Li2FeSiO4 [Pmn21], Cu substituting for Fe, 1 in 4 by r²SCAN → cell length a 6.221 Å, b-axis lattice constant 5.310 Å, c lattice constant 4.922 Å, ⟨d_NN⟩ (dopant site, 4-fold coordination) 2.072 Å, per-atom volume change ΔV/V_0 -0.403 %
monoclinic Ta₂RhPt₆ [C2/m, No. 12] by r²SCAN → heat of formation -0.66 eV per atom
monoclinic Ag₂HgSiSe₃S [Cm, No. 8] by r2SCAN and r2SCAN+rVV10 (remark: signs depend on the cell's orientation) → electro-optic tensor element r11 10.7 pm/V, electro-optic tensor element r51 7.84 pm/V, electro-optic tensor element r13 7.16 pm/V, electro-optic tensor element r31 6.50 pm/V, electro-optic tensor element r53 5.24 pm/V, electro-optic tensor element r23 -3.61 pm/V
tetragonal Sc₄Co₃Cu [P4/mmm, No. 123] by r²SCAN → DOS at E_F 0.46 per eV per atom
tetragonal MgVRu₂ [P4/mmm, No. 123] by r²SCAN → V 3d projected DOS at the Fermi level (states/eV per V atom) 0.47, Ru 4d projected DOS at the Fermi level (states/eV per Ru atom) 0.73
triclinic C₁₃H₁₀O₃S₄ [P-1, No. 2] by r2SCAN+rVV10 → average Bader charge of C 0.14 e, average Bader charge of H 0.07 e, average Bader charge of O -1.20 e, average Bader charge of S 0.27 e
hexagonal ordered KZnAs₀.₅P₀.₅ [P-6m2, No. 187] by r2SCAN+rVV10 → average Bader charge of K 0.76 e, average Bader charge of Zn 0.40 e, average Bader charge of As -1.12 e, average Bader charge of P -1.21 e
HoNiZnSi2 [I-4m2] by r²SCAN → volume 15.5 Å3/atom